CrTi₄Se₈ [#166] by r²SCAN => mean atoms-in-molecules (AIM) charge on Cr 1.16 e, mean atoms-in-molecules (AIM) charge on Ti 1.67 e, mean atoms-in-molecules (AIM) charge on Se -0.98 e
BaSrY₄Cu₂O₁₀ [#26] by r2SCAN+U => mean atoms-in-molecules (AIM) charge on Ba 1.53 e, mean atoms-in-molecules (AIM) charge on Sr 1.62 e, mean atoms-in-molecules (AIM) charge on Y 2.19 e, mean atoms-in-molecules (AIM) charge on Cu 1.07 e, mean atoms-in-molecules (AIM) charge on O -1.40 e
Ba₃Ni₄As₄ [#47] by r²SCAN => mean atoms-in-molecules (AIM) charge on Ba 1.25 e, mean atoms-in-molecules (AIM) charge on Ni -0.11 e, mean atoms-in-molecules (AIM) charge on As -0.82 e
Ti₆Al₂N [#139] by r²SCAN => mean atoms-in-molecules (AIM) charge on Ti 0.78 e, mean atoms-in-molecules (AIM) charge on Al -1.33 e, mean atoms-in-molecules (AIM) charge on N -2.02 e
NiPSe [P213] by r²SCAN => mean atoms-in-molecules (AIM) charge on Ni 0.34 e, mean atoms-in-molecules (AIM) charge on P -0.01 e, mean atoms-in-molecules (AIM) charge on Se -0.32 e
AgCo(SeO₃)₂ [#33] by r2SCAN+U => mean atoms-in-molecules (AIM) charge on Ag 0.73 e, mean atoms-in-molecules (AIM) charge on Co 1.58 e, mean atoms-in-molecules (AIM) charge on Se 2.05 e, mean atoms-in-molecules (AIM) charge on O -1.07 e
NaBa5Pd2 [Immm] by r²SCAN => mean atoms-in-molecules (AIM) charge on Na -0.28 e, mean atoms-in-molecules (AIM) charge on Ba 0.78 e, mean atoms-in-molecules (AIM) charge on Pd -1.82 e
Cs₃EuF₆ [#166] by r²SCAN => mean atoms-in-molecules (AIM) charge on Cs 0.92 e, mean atoms-in-molecules (AIM) charge on Eu 2.24 e, mean atoms-in-molecules (AIM) charge on F -0.83 e
Na₂NiH₅ [#123] by r²SCAN => mean atoms-in-molecules (AIM) charge on Na 0.86 e, mean atoms-in-molecules (AIM) charge on Ni 0.31 e, mean atoms-in-molecules (AIM) charge on H -0.40 e
HfH₂S [#160] by r²SCAN => mean atoms-in-molecules (AIM) charge on Hf 2.15 e, mean atoms-in-molecules (AIM) charge on H -0.53 e, mean atoms-in-molecules (AIM) charge on S -1.09 e
YAuSnSe₃ [#62] by r2SCAN+rVV10 => mean atoms-in-molecules (AIM) charge on Y 1.95 e, mean atoms-in-molecules (AIM) charge on Au -0.19 e, mean atoms-in-molecules (AIM) charge on Sn 1.02 e, mean atoms-in-molecules (AIM) charge on Se -0.93 e
CaZnInBr5 [C2/c] by r2SCAN+rVV10 => mean atoms-in-molecules (AIM) charge on Ca 1.56 e, mean atoms-in-molecules (AIM) charge on Zn 1.04 e, mean atoms-in-molecules (AIM) charge on In 0.77 e, mean atoms-in-molecules (AIM) charge on Br -0.68 e